DFT results

r2SCAN+rVV10 predicts that NdSI in R-3m (remark: 4f moments left out) has a magnetic moment of 0.00 μB/formula unit.